Pu2Li6O7 (P-1) by r2SCAN shifted to the HSE06 gap → refractive index at 589 nm (at 26° from c) 1.77, refractive index at 589 nm (at 29° from a) 1.93, refractive index at 589 nm (at 16° from b) 2.03
HgBiCsTe3 (Cmcm) by r2SCAN+rVV10 shifted to the HSE06 gap → refractive index at 589 nm (along a) 4.42, refractive index at 589 nm (along b) 3.55, refractive index at 589 nm (along c) 4.53
CoLa2CaO6 (P-1) by r2SCAN+U shifted to the HSE06 gap → refractive index at 589 nm (at 33° from c) 2.32, refractive index at 589 nm (at 58° from c) 2.38, refractive index at 589 nm (at 56° from a) 2.39
Rb3AcPu2Te6 (C2/m) by r2SCAN+rVV10 shifted to the HSE06 gap → refractive index at 589 nm (nearly perpendicular to the ab plane) 2.31, refractive index at 589 nm (at 4° from a) 2.61, refractive index at 589 nm (along b) 2.64
NiSrN3 (C2/m) by r2SCAN shifted to the HSE06 gap → refractive index at 589 nm (along b) 2.34, refractive index at 589 nm (at 3° from a) 3.03, refractive index at 589 nm (nearly perpendicular to the ab plane) 4.16
Cs3Ge2Br4Cl3 (Imm2) by r2SCAN+rVV10 shifted to the HSE06 gap → refractive index at 589 nm (along a) 2.38, refractive index at 589 nm (along b) 2.20, refractive index at 589 nm (along c) 2.51
IrTaS4 (Pmn2_1) by r2SCAN+rVV10 shifted to the HSE06 gap → refractive index at 589 nm (along a) 2.77, refractive index at 589 nm (along b) 3.75, refractive index at 589 nm (along c) 3.02
PtDyF7 (P2_1/c) by r2SCAN shifted to the HSE06 gap → refractive index at 589 nm (along b) 1.64, refractive index at 589 nm (nearly perpendicular to the ab plane) 1.64, refractive index at 589 nm (at 8° from a) 1.65